Calculations on electron self-trapping in ordered Mg0.5Cd0.5O (space group R3m) with r²SCAN (remark: no self-trapped carrier was found) yield an energy gain upon self-trapping of 0.00 eV.
Calculations on a self-trapped hole (STH) in Ba3BrInSe4 (space group I4/mcm) with r2SCAN+rVV10 yield an energy gain upon self-trapping of 0.37 eV, an Et − Ev of 1.37 eV and a lattice distortion energy of 1.00 eV.
With r²SCAN, we obtain for electron self-trapping in C2CaO6Sr (space group Pmc21) an energy gain upon self-trapping of 1.77 eV, an Ec − Et of 4.30 eV, a lattice distortion energy of 2.53 eV and a hopping energy barrier E_hop of 1.10 eV.
Calculations on electron self-trapping in ZrNBr (zirconium nitride bromide) (space group R-3m) with r2SCAN+rVV10 (remark: no self-trapped carrier was found) yield an energy gain upon self-trapping of 0.00 eV.
Calculations on a self-trapped electron in Sr2GeSe4 (space group Ama2) with r2SCAN+rVV10 yield an energy gain upon self-trapping of 0.05 eV, an Ec − Et of 0.72 eV, a lattice distortion energy of 0.67 eV and a hopping energy barrier E_hop of 0.05 eV.
With r²SCAN, we obtain for a self-trapped hole (STH) in C2Cs2Pt (space group P-3m1) (remark: no self-trapped carrier was found) an energy gain upon self-trapping of 0.00 eV.
Calculations on electron self-trapping in Ag2BeS4Si (space group I-4) with r²SCAN (remark: no self-trapped carrier was found) yield an energy gain upon self-trapping of 0.00 eV.
Calculations on a self-trapped hole in Ba4Nb2TeO12 (space group R3m) with r²SCAN yield an energy gain upon self-trapping of 0.74 eV, an Et − Ev of 1.83 eV, a lattice distortion energy of 1.09 eV and a hopping energy barrier E_hop of 0.21 eV.
With r²SCAN, we obtain for electron self-trapping in Bi3InMo2O12 (space group C2/c) an energy gain upon self-trapping of 0.58 eV, an Ec − Et of 1.46 eV, a lattice distortion energy of 0.88 eV and a hopping energy barrier E_hop of 0.29 eV.
With r²SCAN, we obtain for a self-trapped hole in CaMg3GeN4 (space group Cm) an energy gain upon self-trapping of 0.24 eV, an Et − Ev of 0.96 eV and a lattice distortion energy of 0.72 eV.
With r2SCAN+rVV10, we obtain for electron self-trapping in GePRb3Se7 (space group P-1) an energy gain upon self-trapping of 0.52 eV, an Ec − Et of 1.44 eV and a lattice distortion energy of 0.92 eV.
Calculations on electron self-trapping in AgInSTe (space group Cc) with r2SCAN+rVV10 (remark: no self-trapped carrier was found) yield an energy gain upon self-trapping of 0.00 eV.